Simulation summary

When tetragonal TiZrClF$_{5}$ (space group I4mm, tetragonal) is calculated with SOGGA (remark: not the ground state), the net moment is 0.25 μB/atom. We ran DFT-r2SCAN on rhombohedral Os$_{3}$Ru$_{6}$Ti$_{7}$Sb$_{4}$ (space group R$\bar{3}$m, rhombohedral) and found that its net moment is 0.00 μB/atom. When the (100) surface of InAl2NP2 (space group I-4m2) (7.5 Å film) is calculated with HISS, the calculated band gap is 1.73 eV. When monoclinic CoNi$_{2}$Li$_{3}$O$_{6}$ (space group C2/m, monoclinic) is calculated with r²SCAN+U, the mean electron mass is 3.20 m_e. We ran HSE06 + spin-orbit coupling on AgInTeSe (space group Cc) and found that its undoped Seebeck coefficient with scattering by density of states (600 K) is -688 μV/K and its undoped Seebeck coefficient with scattering by density of states (900 K) is -455 μV/K. We ran r²SCAN+rVV10 on C8H20AlN3 (space group P-1) and found that its calculated band gap is 4.47 eV. We ran r²SCAN with HSE06 band edges on F$_{O}$ in monoclinic BaAs$_{2}$O$_{6}$ (space group C2/c, monoclinic) (site 8f at 0.18 0.38 0.04) and found that its zero phonon line (hole capture at charge -1) is 2.69 eV, its relaxation energy (hole capture at charge -1) is 1.62 eV, its mean phonon energy (hole capture at charge -1) is 36 meV, its classical barrier to nonradiative capture (hole capture at charge -1) is 0.18 eV, its emission peak if radiative (hole capture at charge -1) is 1.07 eV and its emission width at 300 K (hole capture at charge -1) is 0.73 eV. We ran DFT-HSE06 on orthorhombic AgCaAsO$_{4}$ (space group Cmcm, orthorhombic) and found that its calculated least direct gap is 4.10 eV and its calculated band gap with spin-orbit coupling is 3.10 eV.